First-principles data

Within PET-OMAD-S (machine-learned potential), BaSrTi2O6 in P4/mmm is found to have a volume of the unit cell (10 atoms) of 121.6 Å³ and a volume per atom of 12.16 Å³.
vacancy-ordered double perovskite Cs2PdI6 was studied in r2SCAN meta-GGA, where its volume of the unit cell equals 1530 Å³, its number of atoms in the cell equals 36 and its volume per atom equals 42.50 Å³.
Within r2SCAN+rVV10, ZnBe2S3 in P61 is found to have a volume of the unit cell (Z = 6) of 572.0 Å³.
Within SevenNet-0+D3(BJ) (machine-learned potential), monoclinic InSe in C2/m is found to have a volume of the unit cell of 204.0 Å³, a number of atoms in the cell of 8 and a volume per atom of 25.50 Å³.
Ti3C2 in P-3m1 was studied in vdW-DF3-opt2, where its volume of the unit cell equals 59.49 Å³ and its number of formula units Z equals 1.
hcp Lu was studied in r2SCAN meta-GGA, where its volume of the unit cell (2 atoms) equals 57.99 Å³ and its volume per atom equals 28.99 Å³.
Within r2SCAN meta-GGA, Cd2PtO4 in Pbam is found to have a volume of the unit cell of 171.5 Å³ and a number of formula units Z of 2.
Within GFN1-xTB (tight binding), wurtzite GaAs in P63mc is found to have a volume of the unit cell (4 atoms) of 96.33 Å³.
YLuHgO2 in I4mm was studied in r2SCAN meta-GGA, where its volume of the unit cell equals 179.0 Å³, its number of atoms in the cell equals 10 and its volume per atom equals 17.90 Å³.
LaAsTe in Pnma was studied in DFT (PBEsol), where its volume of the unit cell (12 atoms) equals 329.6 Å³ and its volume per atom equals 27.47 Å³.
La6RuRh2Pt in R3 was studied in r2SCAN meta-GGA, where its volume of the unit cell (hexagonal axes) equals 892.5 Å³ and its number of atoms in the cell equals 30.
Within HSE06 hybrid DFT, ZnCdAl2Ga2O8 in C2/m is found to have a volume of the unit cell of 291.5 Å³ and a number of atoms in the cell of 28.
Within SevenNet-l3i5 (machine-learned potential), Co4In3Sn4Pb in Amm2 is found to have a volume of the unit cell of 457.6 Å³, a number of formula units Z of 2 and a volume per atom of 19.07 Å³.
Within r2SCAN+D3(BJ)-ATM, Cu2Al2TeSeS2 in P1 is found to have a volume of the unit cell of 167.4 Å³ and a number of formula units Z of 1.
Within PET-OMat-S+D3(BJ) (machine-learned potential), Cl in Cmce is found to have a volume of the unit cell of 213.2 Å³ and a number of atoms in the cell of 8.
ScInN2 in Cm was studied in LAK, where its volume of the unit cell (24 atoms) equals 296.5 Å³.
Within r2SCAN meta-GGA, Pd5CuBi in P4/mmm is found to have a volume of the unit cell (7 atoms) of 118.4 Å³ and a volume per atom of 16.91 Å³.
Co2Pd2Ni3 in R3m was studied in DFT (PBEsol), where its volume of the unit cell (hexagonal axes) equals 247.3 Å³ and its number of atoms in the cell equals 21.
Within r2SCAN meta-GGA, NbRu2Ag in P4/mmm is found to have a volume of the unit cell (Z = 1) of 60.65 Å³.
ZnTa4In5 in P4/mmm was studied in vdW-DF3-opt2, where its volume of the unit cell (10 atoms) equals 194.2 Å³.
Within PET-OMat-S (machine-learned potential), Mg8S5Se3 in P3m1 is found to have a volume of the unit cell of 391.9 Å³, a number of formula units Z of 1 and a volume per atom of 24.49 Å³.
Within r2SCAN+rVV10, Mn3PtO4(OH)8 in P-1 is found to have a volume of the unit cell (24 atoms) of 187.4 Å³ and a volume per atom of 7.810 Å³.
Na5Pb3Sb in P63/mcm was studied in r2SCAN meta-GGA, where its volume of the unit cell equals 508.9 Å³ and its number of atoms in the cell equals 18.
Sr3ErRhO6 in R-3c was studied in r2SCAN meta-GGA, where its volume of the unit cell (hexagonal axes, Z = 6) equals 929.9 Å³.
BaSr3Zn2As2Sb2 in Pm was studied in r2SCAN meta-GGA, where its volume of the unit cell equals 322.0 Å³ and its number of formula units Z equals 1.
FrAs4O6I in P6/mmm was studied in r2SCAN+rVV10, where its volume of the unit cell equals 239.8 Å³ and its number of atoms in the cell equals 12.
BiCuP2Se6 in P-31c was studied in r2SCAN+D4, where its volume of the unit cell equals 496.4 Å³ and its number of atoms in the cell equals 20.
Within r2SCAN meta-GGA, Sr6CuN in C2/m is found to have a volume of the unit cell of 629.7 Å³, a number of atoms in the cell of 16 and a volume per atom of 39.36 Å³.
Within optB86b-vdW, PuSb in P4/mmm is found to have a volume of the unit cell of 51.05 Å³ and a number of formula units Z of 1.
ZrHfO4 in I41/a was studied in r2SCAN meta-GGA, where its volume of the unit cell equals 267.0 Å³ and its number of formula units Z equals 4.
Within MACE-MPA-0 (machine-learned potential), ScInGa2O6 in Cm is found to have a volume of the unit cell of 248.9 Å³ and a number of atoms in the cell of 20.
HfPdSi in P21/m was studied in r2SCAN meta-GGA, where its volume of the unit cell (Z = 6) equals 288.7 Å³.